BaHfTi2O7 (Imma) | SevenNet-0 (machine-learned potential) | unit cell volume: 555.0 Å³ | number of atoms in the cell: 44
In7As2Sb5 (R3m) | DFT-r2SCAN | unit cell volume (hexagonal axes, 42 atoms): 1398 Å³
zinc-blende GaN (F-43m) | PET-MAD-S 1.6 (machine-learned potential) | unit cell volume (8 atoms): 90.97 Å³
Sn2PtS6 (P-3m1) | DFT (LDA) | unit cell volume (Z = 1): 178.6 Å³
CuMg4V3O12 (I-42d) | DFT-HSE06 | unit cell volume (Z = 4): 892.8 Å³
orthorhombic SiP (Cmc21) | DFT-HSE06 | unit cell volume: 1120 Å³ | number of formula units Z: 24
CaPtSi2 (P6_3/mmc) | DFT-PBEsol | unit cell volume: 142.7 Å³ | number of atoms in the cell: 8
CaSn2CuO4 (P4mm) | DFT (LDA) | unit cell volume (Z = 1): 113.3 Å³
GeO2 (Pccn) | DFT-PBEsol | unit cell volume (24 atoms): 386.6 Å³ | volume per atom: 16.11 Å³
Ca4PbO5 (I4/m) | DFT-r2SCAN | unit cell volume (Z = 2): 292.2 Å³
Ta3V3CN2 (P3m1) | DFT-r2SCAN | unit cell volume (Z = 1): 108.9 Å³
HfNb2CN2 (P3m1) | MACE-MPA-0 (machine-learned potential) | unit cell volume: 67.96 Å³ | number of atoms in the cell: 6